According to r2SCAN, harmonic, Rh4SnB2 (No. 140) (element: Sn) has a lowest optical phonon frequency ω_opt(Γ) in r2SCAN (< 0 if imaginary) of 74 1/cm, a highest q = 0 phonon frequency from the analytic part of the r2SCAN dynamical matrix of 782 1/cm, a lowest r2SCAN vibrational frequency among modes that double the unit cell (negative for an imaginary mode) of 55 1/cm, a softest unstable phonon frequency calculated with the r2SCAN functional (negative, or 0 if there is none) of 0 1/cm, a maximum phonon wavenumber at the r2SCAN level of 782 1/cm and a ⟨ωph⟩ (r2SCAN) of 259 1/cm. At the r2SCAN, harmonic level, MgNiH4 (No. 63) shows a lowest optical phonon frequency ω_opt(Γ) in r2SCAN (< 0 if imaginary) of -37 1/cm, a highest q = 0 phonon frequency from the analytic part of the r2SCAN dynamical matrix of 1738 1/cm, a lowest r2SCAN vibrational frequency among modes that double the unit cell (negative for an imaginary mode) of -46 1/cm and a maximum phonon wavenumber at the r2SCAN level of 1759 1/cm. At the r2SCAN, harmonic level, Ba3HgTa2O9 (P-3m1) shows a lowest optical phonon frequency ω_opt(Γ) in r2SCAN (< 0 if imaginary) of -69 1/cm, a highest q = 0 phonon frequency from the analytic part of the r2SCAN dynamical matrix of 829 1/cm, a lowest r2SCAN vibrational frequency among modes that double the unit cell (negative for an imaginary mode) of -88 1/cm, a softest unstable phonon frequency calculated with the r2SCAN functional (negative, or 0 if there is none) of -88 1/cm and a maximum phonon wavenumber at the r2SCAN level of 843 1/cm. According to r2SCAN, harmonic, Li5Ni3Si4 (No. 164) has a lowest optical phonon frequency ω_opt(Γ) in r2SCAN (< 0 if imaginary) of 102 1/cm, a highest q = 0 phonon frequency from the analytic part of the r2SCAN dynamical matrix of 511 1/cm, a lowest r2SCAN vibrational frequency among modes that double the unit cell (negative for an imaginary mode) of 60 1/cm, a softest unstable phonon frequency calculated with the r2SCAN functional (negative, or 0 if there is none) of 0 1/cm, a maximum phonon wavenumber at the r2SCAN level of 516 1/cm and a ⟨ωph⟩ (r2SCAN) of 305 1/cm. According to r2SCAN+rVV10, harmonic, La4O4Se3 (No. 2) has a lowest optical phonon frequency ω_opt(Γ) in r2SCAN (< 0 if imaginary) of -57 1/cm, a highest q = 0 phonon frequency from the analytic part of the r2SCAN dynamical matrix of 510 1/cm, a lowest r2SCAN vibrational frequency among modes that double the unit cell (negative for an imaginary mode) of -71 1/cm, a softest unstable phonon frequency calculated with the r2SCAN functional (negative, or 0 if there is none) of -71 1/cm and a maximum phonon wavenumber at the r2SCAN level of 519 1/cm. According to r2SCAN, harmonic, MgPd2Ag (No. 123) has a lowest optical phonon frequency ω_opt(Γ) in r2SCAN (< 0 if imaginary) of 116 1/cm, a highest q = 0 phonon frequency from the analytic part of the r2SCAN dynamical matrix of 275 1/cm, a lowest r2SCAN vibrational frequency among modes that double the unit cell (negative for an imaginary mode) of 16 1/cm, a softest unstable phonon frequency calculated with the r2SCAN functional (negative, or 0 if there is none) of 0 1/cm, a maximum phonon wavenumber at the r2SCAN level of 321 1/cm and a ⟨ωph⟩ (r2SCAN) of 153 1/cm. According to r2SCAN+rVV10, harmonic, TlScSe2 (No. 166) has a lowest optical phonon frequency ω_opt(Γ) in r2SCAN (< 0 if imaginary) of 48 1/cm, a highest q = 0 phonon frequency from the analytic part of the r2SCAN dynamical matrix of 271 1/cm, a lowest r2SCAN vibrational frequency among modes that double the unit cell (negative for an imaginary mode) of 33 1/cm, a softest unstable phonon frequency calculated with the r2SCAN functional (negative, or 0 if there is none) of 0 1/cm, a phonon cut-off frequency from r2SCAN including dispersion interactions of 296 1/cm and a ⟨ωph⟩ (r2SCAN) of 125 1/cm. At the r2SCAN, harmonic level, calcium magnesium nitride (No. 164) shows a lowest optical phonon frequency ω_opt(Γ) in r2SCAN (< 0 if imaginary) of 188 1/cm, a highest q = 0 phonon frequency from the analytic part of the r2SCAN dynamical matrix of 517 1/cm, a lowest r2SCAN vibrational frequency among modes that double the unit cell (negative for an imaginary mode) of 135 1/cm, a softest unstable phonon frequency calculated with the r2SCAN functional (negative, or 0 if there is none) of 0 1/cm, a maximum phonon wavenumber at the r2SCAN level of 657 1/cm and a ⟨ωph⟩ (r2SCAN) of 351 1/cm. At the r2SCAN, harmonic level, KCuSe (No. 194) (element: Cu) shows a lowest optical phonon frequency ω_opt(Γ) in r2SCAN (< 0 if imaginary) of 51 1/cm, a highest q = 0 phonon frequency from the analytic part of the r2SCAN dynamical matrix of 189 1/cm, a lowest r2SCAN vibrational frequency among modes that double the unit cell (negative for an imaginary mode) of 34 1/cm, a softest unstable phonon frequency calculated with the r2SCAN functional (negative, or 0 if there is none) of 0 1/cm, a maximum phonon wavenumber at the r2SCAN level of 219 1/cm and a ⟨ωph⟩ (r2SCAN) of 126 1/cm. According to r2SCAN+rVV10, harmonic, TlIBr2 (No. 166) (element: Tl) has a lowest optical phonon frequency ω_opt(Γ) in r2SCAN (< 0 if imaginary) of 13 1/cm, a highest q = 0 phonon frequency from the analytic part of the r2SCAN dynamical matrix of 166 1/cm, a lowest r2SCAN vibrational frequency among modes that double the unit cell (negative for an imaginary mode) of 9 1/cm, a softest unstable phonon frequency calculated with the r2SCAN functional (negative, or 0 if there is none) of -9 1/cm and a maximum phonon wavenumber at the r2SCAN level of 210 1/cm. According to r2SCAN+rVV10, harmonic, NaNbO2 (No. 194) (element: Nb) has a lowest optical phonon frequency ω_opt(Γ) in r2SCAN (< 0 if imaginary) of 82 1/cm, a highest q = 0 phonon frequency from the analytic part of the r2SCAN dynamical matrix of 702 1/cm, a lowest r2SCAN vibrational frequency among modes that double the unit cell (negative for an imaginary mode) of 54 1/cm, a softest unstable phonon frequency calculated with the r2SCAN functional (negative, or 0 if there is none) of 0 1/cm, a maximum phonon wavenumber at the r2SCAN level of 710 1/cm and a ⟨ωph⟩ (r2SCAN) of 370 1/cm. At the r2SCAN+rVV10, harmonic level, TcRhSb2 (No. 31) (element: Sb) shows a lowest optical phonon frequency ω_opt(Γ) in r2SCAN (< 0 if imaginary) of 87 1/cm, a highest q = 0 phonon frequency from the analytic part of the r2SCAN dynamical matrix of 251 1/cm, a lowest r2SCAN vibrational frequency among modes that double the unit cell (negative for an imaginary mode) of 64 1/cm, a softest unstable phonon frequency calculated with the r2SCAN functional (negative, or 0 if there is none) of 0 1/cm, a maximum phonon wavenumber at the r2SCAN level of 271 1/cm and a ⟨ωph⟩ (r2SCAN) of 162 1/cm. At the r2SCAN, harmonic level, VNiB3 (No. 63) (element: Ni) shows a lowest optical phonon frequency ω_opt(Γ) in r2SCAN (< 0 if imaginary) of 155 1/cm, a highest q = 0 phonon frequency from the analytic part of the r2SCAN dynamical matrix of 942 1/cm, a lowest r2SCAN vibrational frequency among modes that double the unit cell (negative for an imaginary mode) of 86 1/cm, a softest unstable phonon frequency calculated with the r2SCAN functional (negative, or 0 if there is none) of 0 1/cm, a maximum phonon wavenumber at the r2SCAN level of 952 1/cm and a ⟨ωph⟩ (r2SCAN) of 482 1/cm. According to r2SCAN+rVV10, harmonic, Rb2PdP2 (Cmcm) (element: Rb) has a lowest optical phonon frequency ω_opt(Γ) in r2SCAN (< 0 if imaginary) of 56 1/cm, a highest q = 0 phonon frequency from the analytic part of the r2SCAN dynamical matrix of 503 1/cm, a lowest r2SCAN vibrational frequency among modes that double the unit cell (negative for an imaginary mode) of 34 1/cm, a softest unstable phonon frequency calculated with the r2SCAN functional (negative, or 0 if there is none) of 0 1/cm, a maximum phonon wavenumber at the r2SCAN level of 504 1/cm and a ⟨ωph⟩ (r2SCAN) of 151 1/cm.